When Rb2KYBr6 [P21/c] is calculated with DFT-HSE06, the calculated E_g is 5.84 eV.